Simulation summary

Crystal & Space group & Theory & Result \\
\hline
Ge1 Hf2 O8 Ti1 & P1 & MACE-MPA-0+D3(BJ) (machine-learned potential) & unit cell volume 128.7 Å³; number of formula units Z 1 \\
Co1 Os1 Sn4 & I422 & PBEsol & volume of the unit cell 223.7 Å³; number of atoms in the cell 12 \\